Simulation summary

| Crystal | Space group | System | Functional | Remark | Surface energy per unit area [J/m^2] |
|---|---|---|---|---|---|
| ScOsGe | #189 | (10-10) facet, film 12.0 angstroms in thickness | mBEEF | doubtful: it includes the strain energy of another functional's geometry | 2.23 |
| Tl3In2O5(OH)5 | #31 | (010) facet | r²SCAN+rVV10 | - | 0.95 |
| YZrAs | #129 | (100) facet, film 6.1 angstroms in thickness | MS0 | doubtful: it includes the strain energy of another functional's geometry | 1.43 |
| CaZnSn | #194 | (20-23) facet | DFT-r2SCAN | - | 0.82 |
| Sc4SnC2Se | P-6m2 | (11-20) surface, 5.1 Å film | PET-MAD-S 1.6 (machine-learned potential) | - | 1.60 |
| ordered In0.5Al0.5O | #166 | (0001) facet | r²SCAN+rVV10 | - | 0.79 |